DFT results

Crystal & Space group & Case & Functional & Remark & Result \\
\hline
intermetallic ZrIr & P2₁/m, No. 11 & - & DFT-r2SCAN & - & absorptive part of the interband relative permittivity at 0.5 eV 29; absorptive part of the interband relative permittivity at 0.75 eV 41; absorptive part of the interband relative permittivity at 1 eV 40; absorptive part of the interband relative permittivity at 1.25 eV 28; absorptive part of the interband relative permittivity at 1.5 eV 24; absorptive part of the interband relative permittivity at 2 eV 22 \\
Sr2ZnBiAs & P21/m & at 300 K & r2SCAN+rVV10 & - & κ_L along a 0.99 W/m-K; lattice contribution to the b-axis thermal conductivity 2.4 W/m-K; κ_L along c 0.90 W/m-K \\
CrZr2Se4 & C2/m & - & DFT-r2SCAN & - & cell volume per atom 22.1 Å³ per atom \\
zinc manganese oxide (ZnMn₂O₆) & P-31m, No. 162 & - & DFT-HSE06 & - & computed band-gap energy 0.00 eV \\
Ni2Cu13 & P-1 & (010) surface, 10.7 Å film & DFT-HSE06 & doubtful: it includes the strain energy of another functional's geometry & surface energy σ 1.61 J/m^2 \\
(H₃O)SbF₆ & I2₁3, No. 199 & - & r2SCAN+rVV10 & - & bulk modulus B 26 GPa \\
calcium manganese phosphide (Ca₅MnP₄) & Cm, No. 8 & (010) surface plane, 4.0 Å thick film & PBEsol+DMFT & not the ground state & largest long-lived d-shell local moment in the paramagnetic state 4.677 μ_B; maximum equal-time d-shell moment 4.714 μ_B \\
K₂ErIO₆ & R-3m, No. 166 & - & DFT-r2SCAN & - & m_e* 0.84 m_e \\
Hf3AuC & Cmcm & - & DFT-r2SCAN & - & bulk modulus B 169 GPa \\
(321)-oriented intermetallic LaMg₈Al₄ surface & I4/mmm, No. 139 & - & DFT-r2SCAN & - & surface energy σ 0.89 J/m^2 \\
intermetallic WMoFe₂ & R3m, No. 160 & double counting: fixed, bands: pbesol, kelvin: 600 & PBEsol+DMFT at 600 K with a fixed double counting & - & proportion of states on the magnetic ions at the poorer edge of the DMFT band gap, defined as 0 if the gap is absent or set by a broad band 0.00 % \\
non-crystalline 81HfO₂·19Al₂O₃ & - & - & r2SCAN+rVV10 & a learned potential made the glass & gravimetric density 7.919 g/cm3; Young's modulus 158.887 GPa; mean cation coordination number 5.910; average bond length 2.033 Å; ΔE_form -3.586 eV atom⁻¹ \\
Cs₂MgHF₃ & Immm, No. 71 & - & DFT-r2SCAN & - & E_f -2.57 eV atom⁻¹ \\
intermetallic BaSr₃Pd₂ & C2/m, No. 12 & - & r2SCAN+rVV10 & - & computed band-gap energy 0.00 eV \\
bismuth tantalum sulfide (Bi₂Ta₃S₆) & P6₃/mcm, No. 193 & - & DFT-r2SCAN & - & net spin moment 0.00 Bohr magnetons per atom \\
lanthanum ruthenium germanide (LaRu₂Ge₂) & I4/mmm, No. 139 & - & DFT-r2SCAN & - & modulus of the ruthenium nuclear quadrupole coupling e²Qq/h 43.5 MHz; highest-frequency Ru NQR line 13.1 MHz; electric field gradient V_zz at Ge 8.23 ×10²¹ V/m²; germanium electric field gradient (EFG) asymmetry parameter 0.00; modulus of the germanium nuclear quadrupole coupling e²Qq/h 39.0 MHz; highest-frequency Ge NQR line 6.50 MHz \\
SrPd(IO₃)₄ & P1, No. 1 & - & DFT-r2SCAN & - & average Bader charge of Sr 1.72 e; average Bader charge of Pd 1.00 e; average Bader charge of I 2.68 e; average Bader charge of O -1.12 e \\
intermetallic CrFeCo₆ & P-6m2, No. 187 & - & DFT-r2SCAN & - & first-neighbor distance r(Co–Co) 2.45 Å; nearest-neighbour Cr–Co distance 2.50 Å; nearest-neighbour Fe–Co distance 2.50 Å \\
intermetallic VMoCrMn & F-43m, No. 216 & - & DFT-r2SCAN & - & DOS at E_F 0.64 per eV per atom \\
BaSrHfSnO₆ & F-43m, No. 216 & - & DFT-r2SCAN & - & E_f -3.07 eV atom⁻¹ \\
Rb₂PdBr₃Cl & Amm2, No. 38 & - & r2SCAN+rVV10 & - & b-axis electron effective mass 0.61 m_e; effective mass of electrons along the crystallographic c axis 0.71 m_e; m_e* along a 9.2 m_e \\
HfNb2Mo8 & C2/m & - & DFT-r2SCAN & - & CIELAB lightness L* 82; a* (CIELAB colour) -1; yellowness (b*) 1; metric chroma C*_ab 1 \\
CaMo–a-ZrO₂ interface & - & - & r2SCAN with HSE06 band edges & a learned potential made the glass; doubtful & hole Schottky barrier 4.367 eV \\
ZnGa₃ON₃ & P1, No. 1 & - & DFT-r2SCAN & - & 3d-projected electron count per Zn site in the occupied bands 9.9; mean energy of the filled zinc 3d states measured from the Fermi level -6.21 eV; 4s-projected electron count per Ga site in the occupied bands 0.7; mean energy of the filled gallium 4s states measured from the Fermi level -7.73 eV; 4p-projected electron count per Ga site in the occupied bands 0.9; mean energy of the filled gallium 4p states measured from the Fermi level -5.02 eV \\
In₄P₃Sb & Pmm2, No. 25 & silicon atom occupying an indium lattice site (Si_{In}) (next to 2 P and 2 Sb), sublattice concentration 1/16 & DFT-r2SCAN & - & computed largest gap near E_F 0.301 eV; computed E_LUMO − E_HOMO 0.000 eV \\
P-3m1 TiS2(0001) on I4/mcm SrS2(112) & - & - & r2SCAN+rVV10 with HSE06 band edges & - & VBM of TiS₂ relative to SrS₂ -0.02 eV; CBM of TiS₂ relative to SrS₂ -1.78 eV \\
AuSnBi & F-43m & - & DFT-HSE06 & - & cell volume per atom 27.1 Å³ per atom \\
C₄H₁₁NO₄ & P2₁, No. 4 & - & r2SCAN+rVV10 & - & energy above hull (E_hull) 89 meV atom⁻¹; atomization energy per atom 4.26 eV atom⁻¹; volumetric mass density 1.54 g/cm3 \\
CdMgSe (Cd content 36.4%) & P6₃mc, No. 186 & disordered solid solution & DFT-HSE06 & - & computed band-gap energy 2.80 eV \\
intermetallic Sc₂Mg₃Zn₃ & Pm, No. 6 & - & DFT-r2SCAN & - & optical absorption per unit volume of a small spherical particle in water between 400 and 700 nm 19 μm²/μm³; optical absorption per unit volume of a small spherical particle in water between 700 and 1350 nm 5.3 μm²/μm³ \\
TiSi₂ (010) (Cmcm) on top of Mo (100) (Im-3m) & - & - & r2SCAN+rVV10 & - & work per unit area to separate the interface into two free surfaces 4.73 J/m^2; shortest distance across the interface 2.43 Å; Φ(TiSi₂) − Φ(Mo) 0.333 eV \\
defect zinc-blende Si₃P₄ & - & vacancy on the phosphorus sublattice (V_{P}) & DFT-HSE06 & - & (+/0) level relative to the valence band maximum 0.36 eV; (+/0) level's depth below the conduction band minimum 0.66 eV; (0/−) level relative to the valence band maximum 0.66 eV; (0/−) level's depth below the conduction band minimum 0.36 eV \\